Simulation summary

Compound, Symmetry, Case, Functional, Remark, Result
MnCoAl2, P4/mmm, (102) surface, r2SCAN meta-GGA, -, Cl adsorption energy (r2SCAN) -1.616 eV
VLiRb2Br6, C2/m, -, HSE06 hybrid DFT, -, calculated smallest direct gap 2.77 eV
Pt8Ta, I4/mmm, -, r2SCAN meta-GGA, -, E_f -0.44 eV/atom
CaFeAsF, P4/nmm, at 300 K, r2SCAN meta-GGA, -, frequency ω at which the normalized cumulative κL reaches 50% 73 cm⁻¹; frequency ω at which the normalized cumulative κL reaches 90% 227 cm⁻¹
Zn3SeS2, Cc, "S antisite on the Zn site (S_Zn), site 4a at 0.02 0.41 0.01", HSE06 hybrid DFT, -, (+2/+1) thermodynamic transition level above the valence band edge 0.05 eV; (+2/+1) thermodynamic transition level below the conduction band edge 2.93 eV; (+1/0) thermodynamic transition level above the valence band edge 0.60 eV; (+1/0) thermodynamic transition level below the conduction band edge 2.39 eV; (0/-1) thermodynamic transition level above the valence band edge 1.82 eV; (0/-1) thermodynamic transition level below the conduction band edge 1.16 eV
YMn3Ni2, Cmmm, -, r2SCAN meta-GGA, -, mean atoms-in-molecules (AIM) charge on Y 1.68 e; mean atoms-in-molecules (AIM) charge on Mn 0.05 e; mean atoms-in-molecules (AIM) charge on Ni -0.91 e
SnLa3O, Imm2, -, r2SCAN+rVV10, -, hydrostatic bulk modulus 54.6 GPa
Na2HoMoO4(PO4), Ibca, -, r2SCAN meta-GGA, -, per-atom electron population of the occupied Ho(5d) states 1.2; barycentre of the filled part of the Ho 5d band referenced to the valence band edge Ev -2.92 eV; per-atom electron population of the occupied Mo(4d) states 3.4; barycentre of the filled part of the Mo 4d band referenced to the valence band edge Ev -3.24 eV; per-atom electron population of the occupied P(3p) states 1.0; barycentre of the filled part of the P 3p band referenced to the valence band edge Ev -4.67 eV
Mn(SeO4)2, C2/m, -, r2SCAN+rVV10, -, energy separation to the next valence band of the same spin 0.02 eV
CaWO4·2H2O, C2/c, -, r2SCAN+rVV10 shifted to the HSE06 gap, -, refractive index n for 589 nm light polarised at 19° to the c axis 1.71; refractive index along the b axis at 589 nm 1.72; real part of the refractive index at 589 nm with the electric field 51° off the a axis 1.73
Sb2Te5, Fdd2, -, HSE06 hybrid DFT, doubtful, hole eff. mass (directional harmonic avg.) 0.543 m₀
SnNb4Te, P4mm, -, r2SCAN with the coupling to phonons, -, Sommerfeld constant γ from r2SCAN 18.12 mJ/(mol K²)